Calculated properties

- AgIO3 (space group Pca21): rev-vdW-DF2 unit-cell volume 614.8 Å³, number of atoms in the cell 40
- Ni2BeH (space group #107): r²SCAN unit-cell volume 60.48 Å³, number of formula units Z 2
- 1T-HfTe2 (space group #164): r2SCAN+rVV10 unit-cell volume (Z = 1) 92.78 Å³
- SiN (space group #58): PBEsol unit-cell volume 100.4 Å³, number of formula units Z 4, volume per atom 12.55 Å³
- Zr2TaSn (space group #63): PBEsol unit-cell volume 326.0 Å³, number of formula units Z 4
- CaTi2O5 (space group Pmmn): BEEF-vdW unit-cell volume (Z = 2) 217.6 Å³, volume per atom 13.60 Å³
- Ba2CaGe2 (space group #62): r²SCAN unit-cell volume 1333 Å³, number of atoms in the cell 40
- Li2FeCuAs2 (space group R3m): r²SCAN unit-cell volume (hexagonal axes) 288.2 Å³, number of formula units Z 3
- Y4O5 (space group #215): r²SCAN unit-cell volume 151.3 Å³, number of atoms in the cell 9
- Sr2TaNO3 (space group #71): HSE06 unit-cell volume 205.3 Å³, number of atoms in the cell 14, volume per atom 14.66 Å³
- LuLa (space group #187): r²SCAN unit-cell volume (Z = 1) 67.19 Å³
- Ti3Ni2Zn3 (space group #123): r²SCAN unit-cell volume (Z = 1) 112.8 Å³, volume per atom 14.10 Å³